## ZnMnTeO<sub>6</sub> (space group P-31c, no. 163), T/K = 300
r2SCAN+U results
lattice thermal conductivity: 8.5 W/(m K)
isotopically pure lattice thermal conductivity: 8.6 W/(m K)
lattice thermal conductivity in 100 nm grains: 5.5 W/(m K)
lattice thermal diffusivity: 3.1 mm²/s
isochoric heat capacity: 2.77 MJ/(m³ K)
heat capacity weighted anharmonic linewidth percent of frequency: 1.4

## CaMn8S16 (space group P-3m1)
r2SCAN+rVV10 results
remark: without LO-TO splitting
highest zone-center phonon: 379 cm-1